Simulation summary

[r²SCAN] tetragonal Hf2ZrNi4Sb4 (space group I-42m, No. 121): electron density of states mass = 2.2 m_e, effective density of conduction states at 300 K = 8e+19 per cm³, distance to the next conduction band = 0.00 eV, hole mass = 0.73 m_e, hole density of states mass = 2.5 m_e, effective density of valence states at 300 K = 1e+20 per cm³
[r²SCAN] orthorhombic CsZnPO4 (space group Pnma, No. 62): mean Bader basin volume (Cs) = 36.2 Å³, mean Bader basin volume (Zn) = 10.6 Å³, mean Bader basin volume (P) = 2.8 Å³, mean Bader basin volume (O) = 16.8 Å³
[r2SCAN+rVV10] monoclinic C14H15NO2S2 (space group P21, No. 4): electrons per atom (filled shells, C 2p) = 3.0, band centre from the valence band top (filled shells, C 2p) = -4.62 eV, electrons per atom (filled shells, H 1s) = 0.7, band centre from the valence band top (filled shells, H 1s) = -5.57 eV, electrons per atom (filled shells, O 2p) = 4.8, band centre from the valence band top (filled shells, O 2p) = -3.26 eV
[r²SCAN] V2WAl (space group Ama2): site moments (W) = -0.06 μB